Mo-Mn-Fe-Sn compound MoMn₂FeSn₈ (P422, tetragonal) | DFT (r2SCAN) | total spin moment: 9.27 μB per formula unit
Nb-Mn-Co-Bi compound NbMn₂Co₄Bi₄ (P4/mmm, tetragonal) | DFT (r2SCAN) | total spin moment: 11.46 μB per formula unit
iron tungsten oxide Fe₂W₃O₁₂ (Pbcn, orthorhombic) | r2SCAN+U | total spin moment: 0.00 μB per formula unit
stannite ZnCu₂GeS₄ (I4̄2m, tetragonal) | r2SCAN+rVV10 | total spin moment: 0.00 μB per formula unit
Ti3Ag2Ge3 (P21/m) | DFT (r2SCAN) | total spin moment: 0.00 μB per formula unit
MoTi₃SiB₇ (Cmcm, orthorhombic) | DFT (r2SCAN) | total spin moment: 0.00 μB per formula unit
titanium vanadium oxide TiVO₄ (P2₁2₁2₁, orthorhombic) | HSEsol | total spin moment: 1.00 μB per formula unit
barium gadolinium selenide Ba₃Gd₂Se₆ (I4/mmm, tetragonal) | hybrid DFT (HSE06) (remark: another spin order may be lower) | total spin moment: 14.00 μB per formula unit
Na₃PO₄ (Pmn2₁, orthorhombic) | DFT (r2SCAN) | total spin moment: 0.00 μB per formula unit
Cu₃Sr₂O₄I₂ (I4/mmm, tetragonal) | DFT (r2SCAN) (remark: doubtful) | total spin moment: 1.05 μB per formula unit
lanthanum platinum indium germanide La₂Pt₂InGe₃ (Immm, orthorhombic) | DFT (PBEsol) | total spin moment: 0.00 μB per formula unit
NiCd4 (Im-3m) | DFT (r2SCAN) | total spin moment: 0.00 μB per formula unit
zirconium germanide Zr₃Ge (P4₂/n, tetragonal) | DFT (r2SCAN) | total spin moment: 0.00 μB per formula unit
mercury indium selenide HgIn₂Se₄ (Fd3̄m, cubic) | r2SCAN+rVV10 | total spin moment: 0.00 μB per formula unit
La-Ag compound LaAg (Cmcm, orthorhombic) | DFT (r2SCAN) | total spin moment: 0.17 μB per formula unit
manganese titanium iodide MnTiI₄ (C2/m, monoclinic) | r2SCAN+U+rVV10 (remark: the magnetic order is undecided) | total spin moment: 0.00 μB per formula unit
Y-Fe-Zn compound Y₁₂Fe₆Zn (Im3̄, cubic) | DFT (r2SCAN) | total spin moment: 8.83 μB per formula unit
Heusler Ru2MnSi (Fm-3m) | BLYP (remark: in its own antiferromagnetic order) | total spin moment: 0.00 μB per formula unit
barium scandium niobium oxide Ba₃Sc₂NbO₉ (P3̄m1, trigonal) | DFT (r2SCAN) | total spin moment: 1.00 μB per formula unit
titanium niobium telluride TiNb₄Te₈ (P6₃/mmc, hexagonal) | r2SCAN+rVV10 (remark: the magnetic order is undecided) | total spin moment: 0.00 μB per formula unit
hafnium tantalum silicide HfTaSi (I4/mmm, tetragonal) | DFT (r2SCAN) | total spin moment: 0.00 μB per formula unit
SiO (C2, monoclinic) | DFT (r2SCAN) | total spin moment: 0.00 μB per formula unit
thallium titanium tantalum selenide TlTiTaSe₄ (P3m1, trigonal) | DFT (r2SCAN) | total spin moment: 0.00 μB per formula unit
Ba₂H₃I (P3̄m1, trigonal) | DFT (r2SCAN) | total spin moment: 0.00 μB per formula unit
Sr2Ni (Pnma) | r2SCAN+rVV10 | total spin moment: 0.00 μB per formula unit
CsBe4As3 (P4/mmm) | r2SCAN+rVV10 | total spin moment: 0.00 μB per formula unit
TaV4Sb4 (I4/m) | DFT (r2SCAN) | total spin moment: 0.00 μB per formula unit
tungsten vanadium iridium oxide WV₂IrO₈ (Imm2, orthorhombic) | EV93 (remark: another spin order may be lower) | total spin moment: 2.52 μB per formula unit
potassium actinium iodide K₃AcI₆ (C2, monoclinic) | r2SCAN+rVV10 | total spin moment: 0.00 μB per formula unit
Th-Pd-Tl compound Th₄Pd₁₅Tl (P4/m, tetragonal) | DFT (r2SCAN) | total spin moment: 0.00 μB per formula unit
Li8PuO6 (R-3) | r2SCAN+U | total spin moment: 4.00 μB per formula unit
iron fluoride Fe₉F₃₁ (P3̄m1, trigonal) | r2SCAN+U | total spin moment: 0.00 μB per formula unit